{"compound": "TmScGe2O7", "space_group": "C2, #5", "method": "r2SCAN", "remark": "4f levels left out", "E_above_hull [meV atom⁻¹]": 15, "mass density [g cm⁻³]": 5.51}
{"compound": "Ca2RuIrO6", "space_group": "C2/m, #12", "method": "r2SCAN", "E_above_hull [meV atom⁻¹]": 6, "E_coh [eV atom⁻¹]": 5.44, "mass density [g cm⁻³]": 6.94, "formation energy per atom including spin-orbit coupling [eV atom⁻¹]": -1.992, "binding energy per atom relative to free atoms (SOC included) [eV atom⁻¹]": 5.36}
{"compound": "PbBi6O4(PO4)4", "space_group": "P-1, #2", "method": "r2SCAN", "E_above_hull [meV atom⁻¹]": 0.0, "E_coh [eV atom⁻¹]": 4.75, "mass density [g cm⁻³]": 7.38, "formation energy per atom including spin-orbit coupling [eV atom⁻¹]": -1.836}
{"compound": "Gd2Cl5", "space_group": "P21/m, #11", "method": "r2SCAN+rVV10", "E_above_hull [meV atom⁻¹]": 0.0, "E_coh [eV atom⁻¹]": 4.76, "mass density [g cm⁻³]": 4.72}
{"compound": "LiIn2PuBr6", "space_group": "R-3, #148", "method": "r2SCAN+rVV10", "E_above_hull [meV atom⁻¹]": 36, "E_coh [eV atom⁻¹]": 3.33, "mass density [g cm⁻³]": 5.02, "formation energy per atom including spin-orbit coupling [eV atom⁻¹]": -1.366}
{"compound": "CeSnBr6", "space_group": "C2/m", "method": "r2SCAN+rVV10", "E_above_hull [meV atom⁻¹]": 99, "E_coh [eV atom⁻¹]": 3.47, "mass density [g cm⁻³]": 4.40, "formation energy per atom including spin-orbit coupling [eV atom⁻¹]": -1.380}
{"compound": "HgGaPaBr6", "space_group": "P-31c, #163", "method": "r2SCAN+rVV10", "E_above_hull [meV atom⁻¹]": 114, "E_coh [eV atom⁻¹]": 3.27, "mass density [g cm⁻³]": 4.78, "formation energy per atom including spin-orbit coupling [eV atom⁻¹]": -1.102}
{"compound": "RbAuSe2S", "space_group": "C2/c", "method": "r2SCAN+rVV10", "E_above_hull [meV atom⁻¹]": 62, "E_coh [eV atom⁻¹]": 3.12, "mass density [g cm⁻³]": 5.42, "formation energy per atom including spin-orbit coupling [eV atom⁻¹]": -0.487}
{"compound": "Rb2V4O9", "space_group": "P42/m, #84", "method": "r2SCAN+U", "E_above_hull [meV atom⁻¹]": 0.0, "mass density [g cm⁻³]": 3.61}
{"compound": "HgHfCl6", "space_group": "R-3, #148", "method": "r2SCAN+rVV10", "E_above_hull [meV atom⁻¹]": 25, "E_coh [eV atom⁻¹]": 3.56, "mass density [g cm⁻³]": 4.96, "formation energy per atom including spin-orbit coupling [eV atom⁻¹]": -1.640}
{"compound": "BaCaSi", "space_group": "Pnma, #62", "method": "r2SCAN", "E_above_hull [meV atom⁻¹]": 0.0, "E_coh [eV atom⁻¹]": 3.46, "mass density [g cm⁻³]": 3.44}
{"compound": "CsNa3P4O12·4H2O", "space_group": "Imm2, #44", "method": "r2SCAN", "E_above_hull [meV atom⁻¹]": 33, "E_coh [eV atom⁻¹]": 4.45, "mass density [g cm⁻³]": 2.53}
{"compound": "K2LiAlH6", "space_group": "R-3m, #166", "method": "r2SCAN", "E_above_hull [meV atom⁻¹]": 0.0, "E_coh [eV atom⁻¹]": 2.46, "mass density [g cm⁻³]": 1.62, "experiment": "density 1.571 g/cm³"}
{"compound": "ZnS", "space_group": "P3m1, #156", "method": "r2SCAN", "E_above_hull [meV atom⁻¹]": 0.0, "E_coh [eV atom⁻¹]": 3.19, "mass density [g cm⁻³]": 4.13, "experiment": "ZnS (phase not stated): cohesive energy 3.16 eV per atom; ZnS (wurtzite, P63mc): density 4.102 g/cm³"}
{"compound": "CsCrGeTe3", "space_group": "P21/m, #11", "method": "r2SCAN+rVV10", "E_above_hull [meV atom⁻¹]": 14, "E_coh [eV atom⁻¹]": 3.28, "mass density [g cm⁻³]": 5.31, "formation energy per atom including spin-orbit coupling [eV atom⁻¹]": -0.590}
{"compound": "Cs3W2NCl10", "space_group": "I4/mmm, #139", "method": "r2SCAN+U+rVV10", "E_above_hull [meV atom⁻¹]": 52, "mass density [g cm⁻³]": 3.92}